Within DFT (r2SCAN), Zr2FePdBi2 (I-42d) (at 300 K) is found to have a frequency below which heat is carried in 100 nm grains (50%) of 59 cm-1 and a frequency below which heat is carried in 100 nm grains (90%) of 110 cm-1.
Within r2SCAN+U, La2FeAlO6 (R-3) (at 300 K) is found to have a frequency below which heat is carried in 100 nm grains (50%) of 118 cm-1 and a frequency below which heat is carried in 100 nm grains (90%) of 440 cm-1.
CaMg6ZnO8 (P4/mmm) (at 300 K) was studied in DFT (r2SCAN), where its frequency below which heat is carried in 100 nm grains (50%) equals 143 cm-1 and its frequency below which heat is carried in 100 nm grains (90%) equals 384 cm-1.
orthorhombic SiP2 (Pbam) (at 600 K) was studied in r2SCAN+rVV10, where its frequency below which heat is carried in 100 nm grains (50%) equals 106 cm-1 and its frequency below which heat is carried in 100 nm grains (90%) equals 204 cm-1.
Rh2UO6 (P42/mnm) (at 300 K) was studied in DFT (r2SCAN), where its frequency below which heat is carried in 100 nm grains (50%) equals 96 cm-1 and its frequency below which heat is carried in 100 nm grains (90%) equals 232 cm-1.
Within r2SCAN+rVV10, Cs4RuO4 (C2/m) (at 300 K) is found to have a frequency below which heat is carried in 100 nm grains (50%) of 40 cm-1 and a frequency below which heat is carried in 100 nm grains (90%) of 315 cm-1.
TlPrTe2 (R-3m) (at 300 K) was studied in r2SCAN+rVV10, where its frequency below which heat is carried in 100 nm grains (50%) equals 31 cm-1 and its frequency below which heat is carried in 100 nm grains (90%) equals 118 cm-1.
Within DFT (r2SCAN), CuTi2O2(PO4)2 (P21/c) (at 600 K) is found to have a frequency below which heat is carried in 100 nm grains (50%) of 85 cm-1 and a frequency below which heat is carried in 100 nm grains (90%) of 437 cm-1.
Within DFT (r2SCAN), Rb2Ti(IO3)6 (R-3) (at 300 K) is found to have a frequency below which heat is carried in 100 nm grains (50%) of 40 cm-1 and a frequency below which heat is carried in 100 nm grains (90%) of 259 cm-1.
Within DFT (r2SCAN), MgScCrS4 (Imma) (at 300 K) is found to have a frequency below which heat is carried in 100 nm grains (50%) of 79 cm-1 and a frequency below which heat is carried in 100 nm grains (90%) of 215 cm-1.
InSe (Pnnm) (at 300 K) was studied in r2SCAN+rVV10, where its frequency below which heat is carried in 100 nm grains (50%) equals 44 cm-1 and its frequency below which heat is carried in 100 nm grains (90%) equals 121 cm-1.
Within r2SCAN+rVV10, BaTaNbS6 (P3) (at 300 K) is found to have a frequency below which heat is carried in 100 nm grains (50%) of 32 cm-1 and a frequency below which heat is carried in 100 nm grains (90%) of 144 cm-1.
Within r2SCAN+U, CrAsO4 (Pnma) (at 300 K) is found to have a frequency below which heat is carried in 100 nm grains (50%) of 106 cm-1 and a frequency below which heat is carried in 100 nm grains (90%) of 239 cm-1.
Within r2SCAN+rVV10, CsHoCdTe3 (Cmcm) (at 300 K) is found to have a frequency below which heat is carried in 100 nm grains (50%) of 34 cm-1 and a frequency below which heat is carried in 100 nm grains (90%) of 87 cm-1.
CsDyMo2O8 (P2/c) (at 300 K) was studied in DFT (r2SCAN), where its frequency below which heat is carried in 100 nm grains (50%) equals 66 cm-1 and its frequency below which heat is carried in 100 nm grains (90%) equals 392 cm-1.
Within DFT (r2SCAN), InAsO3 (R3m) (at 300 K) is found to have a frequency below which heat is carried in 100 nm grains (50%) of 67 cm-1 and a frequency below which heat is carried in 100 nm grains (90%) of 122 cm-1.